DFT results

Q: What does DFT (r2SCAN) give for Sc5MgIn3 (space group P63/mcm)?
A: The electric field gradient Vzz at Mg is -0.51 ×10²¹ V/m², the magnesium electric field gradient (EFG) asymmetry parameter is 0.14, the absolute value of the nuclear quadrupole coupling constant of magnesium is 2.47 MHz, the highest ν_NQR(Mg) is 0.737 MHz, the electric field gradient Vzz at In is -6.33 ×10²¹ V/m² and the indium electric field gradient (EFG) asymmetry parameter is 0.51.

Task: estimate the r2SCAN+U result for K2UCl5 (space group Pnma).
Answer: electric field gradient Vzz at K 0.82 ×10²¹ V/m², potassium electric field gradient (EFG) asymmetry parameter 0.90, absolute value of the nuclear quadrupole coupling constant of potassium 1.19 MHz and highest ν_NQR(K) 0.673 MHz